At the r2SCAN level, trigonal K$_{4}$SmZn$_{3}$ (P-3m1) shows a unit-cell volume of 710.6 Å³, a number of atoms in the cell of 16 and a volume per atom of 44.41 Å³.